First-principles data

Co$_2$NiGa$_3$ (P$\bar{3}$m1); DFT (r2SCAN); field gradient Vzz (Ni): -1.11 ×10²¹ V/m²; field gradient's asymmetry (Ni): 0.09; quadrupole coupling size (Ni): 4.34 MHz; highest NQR line (Ni): 2.17 MHz
La$_2$PdAu$_3$Ge$_4$ (P4mm); DFT (r2SCAN); field gradient Vzz (Pd): -0.51 ×10²¹ V/m²; field gradient's asymmetry (Pd): 0.00; quadrupole coupling size (Pd): 8.17 MHz; highest NQR line (Pd): 2.45 MHz
Sc$_4$GaSnC$_2$ (P$\bar{6}$m2); DFT (r2SCAN); field gradient Vzz (C): 0.51 ×10²¹ V/m²; field gradient's asymmetry (C): 0.00
AgVO(AsO4) (C2/c); r²SCAN+U; field gradient Vzz (Ag): 6.39 ×10²¹ V/m²; field gradient's asymmetry (Ag): 0.39; field gradient Vzz (V): -3.16 ×10²¹ V/m²; field gradient's asymmetry (V): 0.45; quadrupole coupling size (V): 3.97 MHz; highest NQR line (V): 0.833 MHz